With PBEsol, we obtain for Be2Si [#225] a unit cell volume of 145.5 Å³ and a number of atoms in the cell of 12.